First-principles data

* monoclinic Zn2Si2Se3Te3 [Cm, monoclinic]: LDA cell volume 475.0 Å³, number of formula units Z 2
* Ca4ZnO5 [R-3m]: r2SCAN cell volume (hexagonal axes) 384.9 Å³, number of formula units Z 3
* hexagonal Na2AgAuS2 [P-6m2, hexagonal]: r2SCAN cell volume 123.4 Å³, number of formula units Z 1
* hexagonal lithium antimonide: LDA cell volume (8 atoms) 147.6 Å³, volume per atom 18.44 Å³
* tetragonal calcium zirconate [P4/mbm, tetragonal]: rigid-ion Morse (force field) cell volume (10 atoms) 133.5 Å³, volume per atom 13.35 Å³
* Cd2SnGeAs4 [Ama2]: PBEsol cell volume (32 atoms) 855.2 Å³
* Si2Sb2Te3Se3 [P1]: LDA cell volume 280.6 Å³, number of formula units Z 1
* 2H-YCuO2: HSE06 cell volume (Z = 2) 122.6 Å³